Calculated properties

compound	symmetry	method	remark	lowest plasmon resonance energy (max-conductivity or avg. polarization) [eV]
CoGa2Al6	No. 189	r²SCAN, for the best-conducting or the mean polarisation	-	16.38
Nb4N5	I4/m	r²SCAN, for the best-conducting or the mean polarisation	above a zero of ε1 at 2.67 eV that is too damped to count	15.46
Cs2LiCu5Se6	P-4m2	r²SCAN, for the best-conducting or the mean polarisation	-	1.66
Sr2IrGa	No. 160	r²SCAN, for the best-conducting or the mean polarisation	above a zero of ε1 at 1.55 eV that is too damped to count	5.71